First-principles data

We ran r2SCAN+rVV10 on LaOF (101) on AgAlSe$_{2}$ (101), coincidence cell 2 and found that its work of separation per unit area is 0.709 J/m2, its shortest distance across the interface is 1.72 angstrom and its potential step due to the interface dipole is -1.17 eV.